Simulation summary

HSE06 predicts that the (001) facet of orthorhombic lanthanum tantalum oxynitride (Fmmm) (top layer TaON, then LaN, from the bulk band edges) has a CBM depth below vacuum of 4.04 eV. r2SCAN predicts that NaLiPdF6 (P42nm) has a hole eff. mass (ab plane) of 5.3 m_0. r2SCAN predicts that hexagonal Mg-Zn-Al compound Mg6ZnAl2 (P-62m) has an intensity reflection coefficient at 450 nm of 85 %, an intensity reflection coefficient at 550 nm of 83 %, an intensity reflection coefficient at 633 nm of 83 % and an intensity reflection coefficient at 650 nm of 83 %. r2SCAN with HSE06 band edges gives C on O's site in Ag2Ti4O9 (C2/m) (site 4i at 0.48 0 0.14) a zero-phonon transition energy for electron capture by the q = +4 defect of 1.69 eV, a reorganisation energy λ for electron capture by a centre of charge +4 of 0.62 eV, a ⟨ħω⟩ (e⁻ capture, initial q = +4) of 38 meV and a PL FWHM (300 K, electron capture, initial charge +4) of 0.46 eV. r2SCAN gives PtAu2 (C2/m) a lowest zone-center optical phonon frequency (negative if imaginary) of 72.63 cm^-1. r2SCAN+rVV10 gives tetragonal LaAuSb2 (lanthanum gold antimonide) (I4/mmm) an intensity reflection coefficient at 450 nm of 57 %, an intensity reflection coefficient at 550 nm of 57 %, an intensity reflection coefficient at 633 nm of 53 % and an intensity reflection coefficient at 650 nm of 52 %. r2SCAN+rVV10 with HSE06 band edges gives a chlorine-for-sulfur substitution in tetragonal RbNaS (rubidium sodium sulfide) (P4/nmm) (at the allowed chemical potentials that minimize its formation energy) (remark: further charges may be stable) a ΔEf(q = +1) with the Fermi energy at the VBM of -2.04 eV and a ΔEf(q = 0) with the Fermi energy at the VBM of 1.35 eV. r2SCAN+rVV10 predicts that amorphous lanthanum hafnium oxynitride (La0.58Hf0.42O1.041N0.446) (remark: a learned potential made the glass) has a clamped-ion relative permittivity of 5.10 and an ε_static of 27.4.